Calculated properties

Crystal	Symmetry	Theory	Result
LaMg2Ge2	I4/mmm	r2SCAN	cell volume V 224.2 Å³; number of atoms in the cell 10; volume per atom 22.42 Å³
CaAu2Ge2	I4/mmm	PBEsol+D3(BJ)	cell volume V 193.7 Å³; number of atoms in the cell 10
Ti13O22	P-1	r²SCAN+U	cell volume V (70 atoms) 832.3 Å³
AuScF4	R-3m	SevenNet-0 (machine-learned potential)	cell volume V (hexagonal axes) 252.0 Å³; number of atoms in the cell 18; volume per atom 14.00 Å³